DFT results

Ba₂CuHg (R3m) by AM05 => volume of the conventional unit cell (hexagonal axes) 428.9 Å³, number of formula units Z 3
cubic perovskite BaO₃Pu by r2SCAN => volume of the unit cell (Z = 1) 84.80 Å³
Hf₃N₄Se₂Zr (Cm) by PBEsol => unit cell volume 295.3 Å³, number of formula units Z 2
Mo2Re2O13 (Cmc21) by r2SCAN+U+rVV10 => unit-cell volume (68 atoms) 873.8 Å³
LiTaO2 (P63/mmc) by r2SCAN => volume of the conventional unit cell 75.76 Å³, number of formula units Z 2
CuAu-ordered CuAlSe2 (P-4m2) by HSE06+D3 => cell volume (Z = 1) 86.24 Å³
BeHgSe₂Te₂Zn₂ (Pmm2) by PBEsol => volume of the unit cell 199.5 Å³, number of formula units Z 1
MgCoSb6 (C2/c) by r2SCAN+rVV10 => conventional cell volume (Z = 4) 809.6 Å³
GeLi₂PbS₄ (I4̄2m) by BEEF-vdW => conventional cell volume (Z = 2) 347.7 Å³
AsF₆KRb₂ (Fm3̄m) by PET-OMat-S (machine-learned potential) => unit cell volume (40 atoms) 790.4 Å³, volume per atom 19.76 Å³
Ge2MgSSe2 (P-3m1) by PBEsol => unit-cell volume 123.0 Å³, number of atoms in the cell 6
Hg7Se6Te (R3m) by MACE-MPA-0 (machine-learned potential) => unit cell volume (hexagonal axes, Z = 3) 1342 Å³, volume per atom 31.96 Å³
PtPdNi2SiGe3 (Pm) by PBEsol => volume of the unit cell 114.3 Å³, number of atoms in the cell 8, volume per atom 14.29 Å³
AgCaCuF₆ (R3̄) by r2SCAN => cell volume (hexagonal axes, Z = 6) 788.4 Å³
Al₂Ba₂O₉SrTi (P3̄m1) by r2SCAN => unit cell volume 179.1 Å³, number of formula units Z 1, volume per atom 11.94 Å³
Au₁₂Cu₃Zn (P4/mmm) by r2SCAN => unit cell volume 259.8 Å³, number of atoms in the cell 16
AgLaO (P4/nmm) by HSE06 => volume of the unit cell (6 atoms) 130.2 Å³
TiGe2O6 (C2) by PBE => unit cell volume 290.2 Å³, number of atoms in the cell 18, volume per atom 16.12 Å³
C₂Cr₃Mn₃Zn₂ (P4mm) by PBE => unit-cell volume 116.2 Å³, number of atoms in the cell 10, volume per atom 11.62 Å³
Cr₃Cu₆Mo₄O₂₄Rh (P1) by r2SCAN => cell volume (38 atoms) 417.6 Å³
HfSe2I2 (P-1) by r2SCAN+D3(BJ) => cell volume 319.9 Å³, number of atoms in the cell 10
OZn (F4̄3m) by PET-MAD-S 1.6 (machine-learned potential) => cell volume 94.31 Å³, number of formula units Z 4
Hf2Zr3Se10 (C2/m) by rVV10 => volume of the conventional unit cell 778.5 Å³, number of atoms in the cell 30
GaMoTi₄ (P4/mcc) by PBEsol => unit-cell volume (Z = 2) 198.3 Å³, volume per atom 16.52 Å³